With AM05, we obtain for niobium diphosphide [C2/m] (-1% (001) biaxial strain) a volume of 15.3 Å³ per atom. With DFT-r2SCAN, we obtain for ordered Nb2Ga0.5Al0.5C [P-6m2] a volume of 14.5 Å³ per atom. Calculations on Pt5AlSn [P4/mmm] with DFT-r2SCAN yield a volume of 16.7 Å³ per atom. Calculations on Hf2Zr2VMoNi2 [I4mm] with DFT-r2SCAN yield a volume of 17.3 Å³ per atom. Calculations on Sc3Hf2AlRh6 [Immm] (-1.2% (010) biaxial strain) with DFT-HSE06 yield a volume of 16.2 Å³ per atom. Calculations on Ti3RuAl2N2 [P3m1] with r2SCAN+SOC yield a volume of 13.1 Å³ per atom. With DFT-PBEsol, we obtain for Ru3CoAgAl4 [Fmm2] (+2.4% (001) biaxial strain) a volume of 13.9 Å³ per atom. With r2SCAN+U, we obtain for Zn2Cr3O8 [P-1] a volume of 10.6 Å³ per atom. With DFT-r2SCAN, we obtain for CdAuO2 [P-1] a volume of 14.4 Å³ per atom. With r2SCAN+rVV10, we obtain for CsPaSe3 [Pm-3m] a volume of 33.2 Å³ per atom. With r2SCAN+U, we obtain for YCoMnO5 [P4/mmm] a volume of 13.0 Å³ per atom. Calculations on Zr2TiCo3Cu6 [Cmcm] with DFT-PBEsol yield a volume of 12.7 Å³ per atom. Calculations on Al2Te3 [P31] with DFT-HSE06 yield a volume of 32.4 Å³ per atom. Calculations on ordered Al0.5In0.5B4P3Sb2 [Pm] (uniaxial [010] strain of -2%) with DFT-PBEsol yield a volume of 15.9 Å³ per atom. With SevenNet-l3i5 (machine-learned potential), we obtain for Li7Au2 [P-31m] a volume of 17.9 Å³ per atom. Calculations on Ca4Sb2S [I4/mmm] with r2SCAN+rVV10 yield a volume of 30.6 Å³ per atom.